Co1 Mo2 Nb3 [P4/mmm, tetragonal] by r²SCAN+rVV10 => unit cell volume (6 atoms) 94.55 Å³, volume per atom 15.76 Å³
In1 La2 Mg1 [Pm-3m, cubic] by r2SCAN meta-GGA => unit cell volume (16 atoms) 501.6 Å³
Bi2 F8 Mg1 [C2/m, monoclinic] by HSE06 hybrid DFT => unit cell volume (22 atoms) 320.6 Å³
As2 B2 N1 Sb1 [Imm2, orthorhombic] by rev-vdW-DF2 => unit cell volume 184.4 Å³, number of formula units Z 2
Co [Im-3m, cubic] by r2SCAN meta-GGA => unit cell volume (2 atoms) 21.91 Å³, volume per atom 10.96 Å³
SiGe2N4 [P21/m] by r2SCAN meta-GGA => unit cell volume (14 atoms) 163.4 Å³
TiRhNiCu [Pmmm] by MACE-MPA-0 (machine-learned potential) => unit cell volume 52.16 Å³, number of atoms in the cell 4
B2 Ga1 In1 N4 [P-42m, tetragonal] by r2SCAN meta-GGA => unit cell volume 74.02 Å³, number of atoms in the cell 8
Bi1 Ca1 O6 Ra1 Sc1 [F-43m, cubic] by r2SCAN meta-GGA => unit cell volume (Z = 4) 581.4 Å³
Bi1 K5 O5 [C2/m, monoclinic] by MACE-MPA-0 (machine-learned potential) => unit cell volume (22 atoms) 443.4 Å³
B1 Cu1 Hg2 Se4 [I-4, tetragonal] by TM => unit cell volume 353.3 Å³, number of formula units Z 2, volume per atom 22.08 Å³
Al1 Ga1 N1 P1 [Pmm2, orthorhombic] by DFT (PBE) => unit cell volume (Z = 1) 62.07 Å³, volume per atom 15.52 Å³